Simulation summary

Within r²SCAN, Pt5Al (space group C2/m) is found to have a ΔE_f of -0.46 eV per atom.